r²SCAN+rVV10 gives MgRu2O8 (No. 1) a mean net atomic charge of Mg from Bader analysis of 1.77 e, a mean net atomic charge of Ru from Bader analysis of 2.31 e and a mean net atomic charge of O from Bader analysis of -0.80 e.
r2SCAN gives Nb2RuB2 (No. 71) a mean net atomic charge of Nb from Bader analysis of 1.24 e, a mean net atomic charge of Ru from Bader analysis of -0.72 e and a mean net atomic charge of B from Bader analysis of -0.89 e.
r²SCAN+rVV10 predicts that C13H18N2O4 (No. 9) has a mean net atomic charge of C from Bader analysis of 0.23 e, a mean net atomic charge of H from Bader analysis of 0.27 e, a mean net atomic charge of O from Bader analysis of -1.29 e and a mean net atomic charge of N from Bader analysis of -1.37 e.
r2SCAN gives NiCr2Te4 (No. 227) a mean net atomic charge of Ni from Bader analysis of 0.16 e, a mean net atomic charge of Cr from Bader analysis of 0.96 e and a mean net atomic charge of Te from Bader analysis of -0.52 e.
r²SCAN+rVV10 gives KAgYBr5 (No. 15) a mean net atomic charge of K from Bader analysis of 0.87 e, a mean net atomic charge of Ag from Bader analysis of 0.50 e, a mean net atomic charge of Y from Bader analysis of 2.10 e and a mean net atomic charge of Br from Bader analysis of -0.69 e.
r2SCAN gives CeAsSe (No. 62) a mean net atomic charge of Ce from Bader analysis of 1.74 e, a mean net atomic charge of As from Bader analysis of -0.55 e and a mean net atomic charge of Se from Bader analysis of -1.19 e.
r2SCAN gives CaMgAu2Zn2 (No. 164) a mean net atomic charge of Ca from Bader analysis of 1.45 e, a mean net atomic charge of Mg from Bader analysis of 1.59 e, a mean net atomic charge of Au from Bader analysis of -1.52 e and a mean net atomic charge of Zn from Bader analysis of 0.00 e.
r2SCAN gives Cd3O2F2 (No. 14) a mean net atomic charge of Cd from Bader analysis of 1.33 e, a mean net atomic charge of O from Bader analysis of -1.20 e and a mean net atomic charge of F from Bader analysis of -0.79 e.
r²SCAN+rVV10 predicts that Ca2SbAt (No. 166) has a mean net atomic charge of Ca from Bader analysis of 1.44 e, a mean net atomic charge of Sb from Bader analysis of -2.01 e and a mean net atomic charge of At from Bader analysis of -0.86 e.
r2SCAN gives YSbS (No. 129) a mean net atomic charge of Y from Bader analysis of 1.93 e, a mean net atomic charge of Sb from Bader analysis of -0.52 e and a mean net atomic charge of S from Bader analysis of -1.42 e.
r²SCAN+U gives PbFe3(CO3)4 (No. 5) a mean net atomic charge of Pb from Bader analysis of 1.54 e, a mean net atomic charge of Fe from Bader analysis of 1.57 e, a mean net atomic charge of C from Bader analysis of 2.37 e and a mean net atomic charge of O from Bader analysis of -1.31 e.
r2SCAN predicts that Ir4Zn2InSn (No. 123) has a mean net atomic charge of Ir from Bader analysis of -0.84 e, a mean net atomic charge of Zn from Bader analysis of 0.65 e, a mean net atomic charge of In from Bader analysis of 0.95 e and a mean net atomic charge of Sn from Bader analysis of 1.10 e.
r2SCAN predicts that Ta2O3(TeO3)2 (P21/c) has a mean net atomic charge of Ta from Bader analysis of 3.09 e, a mean net atomic charge of Te from Bader analysis of 2.45 e and a mean net atomic charge of O from Bader analysis of -1.23 e.
r²SCAN+U+rVV10 predicts that Fe2TcCl8 (C2/m) has a mean net atomic charge of Fe from Bader analysis of 1.33 e, a mean net atomic charge of Tc from Bader analysis of 1.68 e and a mean net atomic charge of Cl from Bader analysis of -0.54 e.
r2SCAN gives RbLi6IrO6 (R-3m) a mean net atomic charge of Rb from Bader analysis of 0.79 e, a mean net atomic charge of Li from Bader analysis of 0.88 e, a mean net atomic charge of Ir from Bader analysis of 1.99 e and a mean net atomic charge of O from Bader analysis of -1.34 e.
r2SCAN predicts that Ca4PtZn3 (No. 25) has a mean net atomic charge of Ca from Bader analysis of 1.32 e, a mean net atomic charge of Pt from Bader analysis of -1.94 e and a mean net atomic charge of Zn from Bader analysis of -1.12 e.
r2SCAN predicts that HfRu5Ga4 (No. 123) has a mean net atomic charge of Hf from Bader analysis of 1.58 e, a mean net atomic charge of Ru from Bader analysis of -0.72 e and a mean net atomic charge of Ga from Bader analysis of 0.51 e.
r2SCAN predicts that CaAg2TeS4 (No. 74) has a mean net atomic charge of Ag from Bader analysis of 0.50 e, a mean net atomic charge of Ca from Bader analysis of 1.50 e, a mean net atomic charge of Te from Bader analysis of 1.16 e and a mean net atomic charge of S from Bader analysis of -0.92 e.
r2SCAN predicts that KYTi2O6 (No. 15) has a mean net atomic charge of K from Bader analysis of 0.86 e, a mean net atomic charge of Y from Bader analysis of 2.27 e, a mean net atomic charge of Ti from Bader analysis of 2.25 e and a mean net atomic charge of O from Bader analysis of -1.27 e.
r2SCAN predicts that Ta4Nb5Rh2 (No. 12) has a mean net atomic charge of Ta from Bader analysis of 0.27 e, a mean net atomic charge of Nb from Bader analysis of 0.33 e and a mean net atomic charge of Rh from Bader analysis of -1.35 e.
r²SCAN+rVV10 gives Rb4PtP2 (No. 166) a mean net atomic charge of Rb from Bader analysis of 0.74 e, a mean net atomic charge of Pt from Bader analysis of -0.81 e and a mean net atomic charge of P from Bader analysis of -1.08 e.
r2SCAN gives Ag4Mg2F9 (No. 15) a mean net atomic charge of Ag from Bader analysis of 0.91 e, a mean net atomic charge of Mg from Bader analysis of 1.79 e and a mean net atomic charge of F from Bader analysis of -0.80 e.
r2SCAN gives Mg3Al2 (No. 213) a mean net atomic charge of Mg from Bader analysis of 1.33 e and a mean net atomic charge of Al from Bader analysis of -1.99 e.
r2SCAN predicts that Sr3Pd2Au9 (No. 71) has a mean net atomic charge of Sr from Bader analysis of 1.47 e, a mean net atomic charge of Pd from Bader analysis of -0.15 e and a mean net atomic charge of Au from Bader analysis of -0.46 e.